## monoclinic Tl5F3Br2 in C2/m, S-for-Br substitution, with 25% sulfur
HSE06 results
remark: doubtful
total spin magnetic moment of the cell: 1 Bohr magnetons
largest local spin magnetic moment μ_spin: 0.381 Bohr magnetons

## tetragonal scheelite BiVO4 in I41/a, Ag substituting for V, 1 in 4
PBEsol results
remark: doubtful
total spin magnetic moment of the cell: 0.267 Bohr magnetons
largest local spin magnetic moment μ_spin: 0.064 Bohr magnetons

## trigonal Ba3Fe3Si2TaO14 in P321, neutral antisite Ta on the Fe sublattice, 46-atom supercell
PBEsol results
remark: not the ground state
total spin magnetic moment of the cell: 23 Bohr magnetons
largest local spin magnetic moment μ_spin: 3.631 Bohr magnetons

## orthorhombic Sr3SiO in Imma, Sb-for-Si substitution, substituted fraction x = 1/8
optB88-vdW results
remark: doubtful
total spin magnetic moment of the cell: 0.000 Bohr magnetons
largest local spin magnetic moment μ_spin: 0.000 Bohr magnetons